{"formula": "ordered Mg0.5Zn0.5Te", "sg": "No. 115", "case": "substitutional lithium impurity at the magnesium site", "xc": "derived from HSE06, and from the study of a defect (r²SCAN+rVV10, against HSE06's band edges, with one trapped carrier's self-interaction removed)", "energy separation between the dopant's acceptor level and the closer band edge [eV]": 0.33}